DFT results

InMg₅Y₆ (Cmmm, #65)
functional: r2SCAN meta-GGA
electron–phonon coupling constant λ: 0.36
percentage of the electron-phonon coupling constant λ from the three lowest branches: 16 %
superconducting critical temperature Tc: 0.00 K
Tc (anisotropic): 0.14 K
renormalized Sommerfeld coefficient γ0(1 + λep): 40 mJ/(K² mol of formula units)
density of states at the Fermi level for both spins: 1.04 per eV per atom

SnPd₂Ti₂ (R3̄m, #166), (0001)-oriented surface, 4.7 Å thin film
functional: r2SCAN+D3(BJ)-ATM
workfunction: 4.26 eV

Ga₂₇As₂₆N (P1, #1), As_Ga defect, 1a site at (0.26, 0.52, 0.93)
functional: r2SCAN with HSE06 band edges
remark: further charges may be stable
number of unpaired spins in charge state +2: 0.00
number of unpaired spins in charge state +1: 1
number of unpaired spins in charge state 0: 0.00

Sc₃La (P6̄m2, #187)
functional: r2SCAN meta-GGA
imaginary part of the dielectric constant due to interband transitions at 0.5 eV: 72
imaginary part of the dielectric constant due to interband transitions at 0.75 eV: 64
imaginary part of the dielectric constant due to interband transitions at 1 eV: 39
imaginary part of the dielectric constant due to interband transitions at 1.25 eV: 31
imaginary part of the dielectric constant due to interband transitions at 1.5 eV: 31
imaginary part of the dielectric constant due to interband transitions at 2 eV: 20